First-principles data

L12 Pt3Zn by GGA-PBE => volume of the unit cell (Z = 1) 60.63 Å³
GeSi3VW [#8] by SOGGA11 => volume of the unit cell (Z = 2) 170.5 Å³
Al4HfZrC5 [R3m] by GGA-PBE => volume of the unit cell (hexagonal axes) 396.9 Å³, number of formula units Z 3
LaO6Ru2Sc [#146] by GGA-PBEsol => volume of the unit cell (hexagonal axes, Z = 3) 358.8 Å³
CaO6PbTi2 [#7] by r²SCAN+rVV10 => volume of the unit cell (20 atoms) 233.4 Å³
MoTa4 [#2] by HSE => volume of the unit cell 87.85 Å³, number of atoms in the cell 5
NiP4Pd3Ru4 [#215] by BEEF-vdW => volume of the unit cell (12 atoms) 172.4 Å³
Al4HoPr [#216] by r²SCAN => volume of the unit cell (Z = 4) 499.9 Å³
As3Ga4N [#215] by PBE+D3 => volume of the unit cell (8 atoms) 160.5 Å³
S2Sn [#122] by r²SCAN => volume of the unit cell 347.3 Å³, number of formula units Z 4
Mn3Ta [#166] by r²SCAN => volume of the unit cell (hexagonal axes) 501.8 Å³, number of atoms in the cell 36
Hg2S3Te2Zn3 [#8] by PET-OMat-S (machine-learned potential) => volume of the unit cell 524.6 Å³, number of formula units Z 2
Au4Cu5Zn3 [#150] by GGA-PBE => volume of the unit cell 176.5 Å³, number of formula units Z 1, volume per atom 14.71 Å³
TaW [#10] by EAM (force field) => volume of the unit cell (Z = 3) 100.9 Å³
Fe3Mn [#166] by MEAM (force field) => volume of the unit cell (hexagonal axes, Z = 3) 142.4 Å³
RuCu7 [Fm-3m] by GGA-PBEsol => volume of the unit cell (Z = 4) 374.9 Å³